## cubic NaSrHfNbO<sub>6</sub> in F-43m, No. 216
PBEsol results
volume of the conventional unit cell (40 atoms): 521.1 Å³
volume per atom: 13.03 Å³

## In4GaAsSb4 in Imm2
PBEsol results
unit cell volume: 641.1 Å³
number of formula units Z: 2

## rhombohedral Cu<sub>2</sub>CrBr<sub>6</sub> in R3, No. 146
optPBE-vdW results
cell volume (hexagonal axes): 725.8 Å³
number of formula units Z: 3
volume per atom: 26.88 Å³

## orthorhombic Sr<sub>3</sub>Ti<sub>2</sub>O<sub>6</sub> in Immm, No. 71
r2SCAN+U results
conventional cell volume (Z = 2): 310.6 Å³

## monoclinic YAgTe<sub>2</sub> in P2/m, No. 10
PBEsol results
volume of the unit cell (8 atoms): 238.3 Å³

## Hf3TaMo4C8 in P63/mmc
r2SCAN results
conventional cell volume (32 atoms): 353.6 Å³
volume per atom: 11.05 Å³

## orthorhombic Nb<sub>3</sub>IrB<sub>4</sub> in Pmmm, No. 47
LDA results
unit cell volume: 84.80 Å³
number of atoms in the cell: 8

## cubic CdTe
PET-OMat-S (machine-learned potential) results
unit cell volume (Z = 4): 291.0 Å³
volume per atom: 36.38 Å³